First-principles data

r2SCAN + spin-orbit coupling run on cesium lutetium selenide (CsLuSe2) (space group R-3m) finished: valence split off energy = 0.43 eV, valence spin splitting = 0.00 meV, valence spin splitting coefficient α = 0.00 eV Å, conduction spin splitting = 0.00 meV, conduction spin splitting coefficient α = 0.00 eV Å
r2SCAN + spin-orbit coupling run on lithium silver titanium selenide (LiAg3TiSe4) (space group P-43m) finished: valence split off energy = 0.064 eV, valence spin splitting = 0.00 meV, conduction spin splitting = 0.00 meV
r2SCAN + spin-orbit coupling run on YSBr (space group Pmmn) finished: valence split off energy = 0.17 eV, valence spin splitting = 0.00 meV, valence spin splitting coefficient α = 0.00 eV Å, conduction spin splitting = 0.00 meV, conduction spin splitting coefficient α = 0.00 eV Å
r2SCAN + spin-orbit coupling run on yttrium scandium nitride (YScN2) (space group P4/mmm) finished: valence split off energy = 0.063 eV, valence spin splitting = 0.00 meV, valence spin splitting coefficient α = 0.00 eV Å, conduction spin splitting = 0.00 meV, conduction spin splitting coefficient α = 0.00 eV Å
r2SCAN + spin-orbit coupling run on sodium strontium aluminum arsenide (Na3Sr3AlAs4) (space group P63mc) finished: valence split off energy = 0.25 eV, valence spin splitting = 0.00 meV, valence spin splitting coefficient α = 0.10 eV Å, conduction spin splitting = 0.00 meV
r2SCAN + spin-orbit coupling run on barium copper selenide (BaCu2Se2) (space group I4/mmm) finished: valence split off energy = 0.18 eV, valence spin splitting = 0.00 meV, valence spin splitting coefficient α = 0.00 eV Å, conduction spin splitting = 0.00 meV, conduction spin splitting coefficient α = 0.00 eV Å
r2SCAN + spin-orbit coupling run on cubic AlLiK2F6 finished: valence split off energy = 0.033 eV, valence spin splitting = 0.00 meV, valence spin splitting coefficient α = 0.00 eV Å, conduction spin splitting = 0.00 meV, conduction spin splitting coefficient α = 0.00 eV Å
r2SCAN + spin-orbit coupling run on silver zinc iodide (Ag2ZnI4) (space group I-42m) finished: valence split off energy = 0.71 eV, valence spin splitting = 0.00 meV, conduction spin splitting = 0.00 meV